Simulation summary

| compound | space group | functional | remark | result |
|---|---|---|---|---|
| EuB4O7 | C2 | r2SCAN | the magnetic order is undecided | total magnetization 7.00 μB per formula unit |
| tetragonal LaY3Mn4O12 | P-42m | PBE+U | another spin order may be lower | magnetic moment 16.0 μB/formula unit |
| orthorhombic CoTeO3 (cobalt(II) tellurite) | Pnma | r²SCAN+U | - | total spin moment 0.00 μB per formula unit |
| tetragonal CrNiAl2 | P4/mmm | r2SCAN | - | total spin moment 0.00 μB per formula unit |